compound  space group  method  remark  frequency of the q = 0 transverse optical mode [cm^-1]
neodymium zirconium oxide (Nd₂Zr₂O₇)  Fd3̄m  PBE0  the highest polar mode's  503
zircon-type O₄VY  -  revPBE  the highest polar mode's  774
spinel CdCr2O4  Fd-3m  LDA  the highest polar mode's  602